[r²SCAN+U] KLi2FeO3 (Cmcm): mass per unit volume = 3.09 g/cm^3, signed distance to the hull of all other phases (positive above) = 66 meV/atom
[r2SCAN meta-GGA] PtAu2ZrO5 (Pmn21): mass per unit volume = 9.99 g/cm^3, signed distance to the hull of all other phases (positive above) = 83 meV/atom, cohesive energy of the solid = 5.00 eV per atom, density of states at the Fermi level = 0.17 per eV per atom
[r2SCAN meta-GGA] Pt₄IrU (#216): mass per unit volume = 19.5 g/cm^3
[r²SCAN+rVV10] non-crystalline (HfO₂)₀.₃₃₇(ZrO₂)₀.₂₈₁(TiO₂)₀.₂₅₈(Al₂O₃)₀.₁₂₄ (remark: a learned potential made the glass): dens. = 5.98 g/cm^3
[r2SCAN meta-GGA] Be₂Ge₃O₈ (#10): mass per unit volume = 5.10 g/cm^3, cohesive energy of the solid = 5.38 eV per atom
[r2SCAN meta-GGA] Bi₂CdAu₂Cs₂ (#12): mass per unit volume = 6.25 g/cm^3, signed distance to the hull of all other phases (positive above) = 39 meV/atom, cohesive energy of the solid = 2.34 eV per atom
[r2SCAN meta-GGA] AuPd₃Ba₆ (#11): mass per unit volume = 5.76 g/cm^3, signed distance to the hull of all other phases (positive above) = 28 meV/atom, cohesive energy of the solid = 3.32 eV per atom, density of states at the Fermi level = 0.64 per eV per atom
[r²SCAN+rVV10] non-crystalline (Nb₂O₅)₀.₆₁₁(Ta₂O₅)₀.₁₅₉(TiO₂)₀.₂₃ (remark: a learned potential made the glass; the cells have voids): dens. = 4.78 g/cm^3